DFT-PBEsol gives rhombohedral Be2HgZnS4 in R3m a conventional cell volume (hexagonal axes) of 429.9 Å³ and a number of formula units Z of 3.
DFT-PBEsol gives monoclinic CuPb2As3 in Cc a cell volume (24 atoms) of 648.2 Å³.